Calculated properties

We ran DFT-PBEsol on Mg4S2SeTe (Cm) and found that its lowest Γ-point phonon frequency excluding acoustic modes (imaginary reported as negative) is 46.70 cm-1.
When a (001) slab of LuAP (LuAlO3) (O termination above 2 O and Lu) is calculated with DFT-r2SCAN, the surface energy γ is 1.88 J m⁻².
We ran r2SCAN+U on Li5NiMn2O8 (C2/m) and found that its Ni atomic magnetic moment μ(Ni) is 1.05 Bohr magnetons and its Mn atomic magnetic moment μ(Mn) is 2.61 Bohr magnetons.
We ran r2SCAN + spin-orbit coupling on La2Mo3O12 (P-42_1m) and found that its energy separation of the spin-split valence bands is 0.00 meV and its conduction-band spin splitting is 0.00 meV.
We ran DFT-r2SCAN on Mg6Pd16Si7 (Fm-3m) and found that its avg. Bader charge (Mg) is 1.62 e, its avg. Bader charge (Pd) is -0.84 e and its avg. Bader charge (Si) is 0.53 e.
We ran MVS on MnFe3 (P6_3/mmc) and found that its net magnetization is 3.13 μB per atom.
We ran r2SCAN+rVV10 on Cu(001) on top of MoB(110) and found that its interfacial work of separation is 3.35 J m⁻², its work of adhesion W_ad (at most 2γ_metal) is 3.35 J m⁻², its θ_c is 49 degrees and its interface distance d_int is 1.43 Å.
We ran HSEsol on Pt2ZrTeSe5 (Cm) (remark: doubtful) and found that its electron band mass is 0.41 mₑ.
We ran DFT-r2SCAN on a random alloy of NiAl0.733Sc0.267 (Pm-3m) and found that its avg. NN spacing (Ni–Al) is 2.53 Å and its avg. NN spacing (Ni–Sc) is 2.62 Å.
We ran DFT-PBEsol on Mn3N (P6322) (+1.6% biaxial strain in the (10-10) plane) (remark: doubtful) and found that its density of states within about 0.2 eV of the Fermi energy is 1.310 states/eV per atom, its spin polarisation near the Fermi level is 8.96 %, its maximum local spin moment is 1.457 Bohr magnetons, its energy relative to the unstrained structure is 4.612 meV/atom and its average of the two in-plane principal stresses (tension taken as positive) is 4.399 GPa.
When a (110) slab of Cu2Al2SeS3 (C2) (Cu termination above S, from the bulk band edges) is calculated with DFT-HSE06, the surface ionization energy is 6.05 eV.
We ran PBEsol+DMFT on Pd substituting for Co in Mn2CoGe (F-43m) (1 in 8) and found that its largest long-lived d-shell local moment in the paramagnetic state is 3.338 Bohr magnetons and its largest equal-time local magnetic moment of any d shell is 3.538 Bohr magnetons.